{"compound": "CSi", "space_group": "Imm2", "system": "+0.8% biaxial strain in the (100) plane", "method": "r2SCAN", "longest distance from Si to its first shell of neighbours [Å]": 1.935, "strain normal to the (100) plane [%]": -0.179}
{"compound": "Ba3Ca2Sb4", "space_group": "C2/m", "method": "r2SCAN+rVV10", "states at the Fermi level [per eV per atom]": 0.061}
{"compound": "BiCl6CsHg", "space_group": "P312", "method": "r2SCAN+rVV10", "field gradient Vzz (Cl) [×10²¹ V/m²]": -9.00, "field gradient's asymmetry (Cl)": 0.56, "quadrupole coupling size (Cl) [MHz]": 17.8, "highest NQR line (Cl) [MHz]": 9.35}
{"compound": "Sr2Ca6Pd", "space_group": "Fm-3m", "method": "r2SCAN", "mean Bader basin volume (Sr) [Å³]": 36.1, "mean Bader basin volume (Ca) [Å³]": 39.8, "mean Bader basin volume (Pd) [Å³]": 66.5}
{"compound": "Gd7O32Ta8Zr", "space_group": "C2", "method": "r2SCAN", "formation energy [eV per atom]": -3.46}
{"compound": "As2Be2Sr", "space_group": "I4/mmm", "method": "r2SCAN+rVV10", "net magnetic moment [μB per atom]": 0.00}
{"compound": "GaSb(110) [F-43m]/ScNiSb(110) [F-43m] heterointerface", "method": "r2SCAN+rVV10 with HSE06 band edges", "valence offset (film less substrate) [eV]": -0.375, "conduction offset (film less substrate) [eV]": -0.121}
{"compound": "CaAs2O6", "space_group": "P-31m", "system": "at 300 K", "method": "r2SCAN", "frequency below which heat is carried (50%) [cm-1]": 110, "frequency below which heat is carried (90%) [cm-1]": 291}